{"formula": "Na2AgCuTe2", "sg": "P-6m2, no. 187", "xc": "DFT (PBEsol)", "unit-cell volume [Å³]": 148.1, "number of atoms in the cell": 6, "volume per atom [Å³]": 24.69}
{"formula": "CaRh2Si2", "sg": "I4/mmm, no. 139", "xc": "DFT (PBEsol)", "unit-cell volume [Å³]": 163.5, "number of atoms in the cell": 10}
{"formula": "BeLi2F4", "sg": "I-42m", "xc": "DFT (PBEsol)", "unit cell volume (14 atoms) [Å³]": 145.3}
{"formula": "Sc3Ga5O12", "sg": "Ia-3d, no. 230", "xc": "r2SCAN meta-GGA", "volume of the unit cell (160 atoms) [Å³]": 1706}
{"formula": "ScAsS4", "sg": "I-4, no. 82", "xc": "r2SCAN meta-GGA", "cell volume V [Å³]": 312.6, "number of formula units Z": 2}
{"formula": "H3B7O9", "sg": "R3, no. 146", "xc": "DFT (PBE)", "conventional cell volume (hexagonal axes) [Å³]": 1565, "number of formula units Z": 3}
{"formula": "anti-Ruddlesden-Popper Ba4Sb2O", "xc": "r2SCAN meta-GGA", "conventional cell volume (Z = 2) [Å³]": 511.1, "volume per atom [Å³]": 36.51}
{"formula": "Fe2Ir", "sg": "Cmcm, no. 63", "xc": "DFT (PBEsol)", "remark": "not the ground state; doubtful", "volume of the conventional unit cell [Å³]": 137.7, "number of atoms in the cell": 12}
{"formula": "Ti3Rh4Pd", "sg": "P4/mmm, no. 123", "xc": "r2SCAN meta-GGA", "unit cell volume [Å³]": 117.3, "number of formula units Z": 1, "volume per atom [Å³]": 14.66}
{"formula": "Li3Mg2Be2Al3S10", "sg": "I-42d, no. 122", "xc": "r2SCAN meta-GGA", "unit-cell volume [Å³]": 1524, "number of atoms in the cell": 80}
{"formula": "CsAu3O2", "sg": "P-3m1, no. 164", "xc": "PBEsol+U", "remark": "doubtful: it relaxed to a cell whose proportions differ from the given one's by over 8%", "unit cell volume (Z = 1) [Å³]": 143.2, "volume per atom [Å³]": 23.87}
{"formula": "InGaAl4N2P4", "sg": "Cm, no. 8", "xc": "r2SCAN meta-GGA", "unit cell volume [Å³]": 420.3, "number of formula units Z": 2, "volume per atom [Å³]": 17.51}
{"formula": "Cu2ScTe3", "sg": "C2/m", "xc": "r2SCAN meta-GGA", "cell volume (Z = 4) [Å³]": 606.0}
{"formula": "rhombohedral perovskite BiAlO3", "xc": "PET-MAD-S 1.6 (machine-learned potential)", "unit cell volume (hexagonal axes, 30 atoms) [Å³]": 332.1}
{"formula": "BaRe2C2", "sg": "I4/mmm", "xc": "r2SCAN meta-GGA", "conventional cell volume (10 atoms) [Å³]": 178.9, "volume per atom [Å³]": 17.89}
{"formula": "Li2RaMnV2O8", "sg": "P-3, no. 147", "xc": "r2SCAN+U", "volume of the unit cell [Å³]": 178.4, "number of atoms in the cell": 14}
{"formula": "YAg6In6", "sg": "Immm, no. 71", "xc": "r2SCAN meta-GGA", "volume of the conventional unit cell [Å³]": 540.5, "number of atoms in the cell": 26, "volume per atom [Å³]": 20.79}
{"formula": "Sc6PdIn2", "sg": "P-62m, no. 189", "xc": "r2SCAN meta-GGA", "conventional cell volume [Å³]": 205.1, "number of atoms in the cell": 9, "volume per atom [Å³]": 22.79}
{"formula": "Rh", "sg": "Fm-3m", "xc": "r2SCAN meta-GGA", "cell volume [Å³]": 55.83, "number of atoms in the cell": 4}
{"formula": "Hf2SnSSe5", "sg": "P3m1", "xc": "PET-OMAD-S+D3(BJ) (machine-learned potential)", "unit-cell volume [Å³]": 204.3, "number of atoms in the cell": 9}
{"formula": "rocksalt scandium antimonide", "sg": "Fm-3m, no. 225", "xc": "DFT-LDA", "unit cell volume (8 atoms) [Å³]": 188.6}
{"formula": "K", "sg": "Im-3m", "xc": "RPBE", "conventional cell volume [Å³]": 160.7, "number of atoms in the cell": 2}
{"formula": "TiRe3S6Te2", "sg": "P3m1, no. 156", "xc": "BEEF-vdW", "unit cell volume (12 atoms) [Å³]": 252.9}
{"formula": "Nb4CrC2N3", "sg": "P-6m2, no. 187", "xc": "DFT (PBEsol)", "unit cell volume [Å³]": 102.8, "number of formula units Z": 1}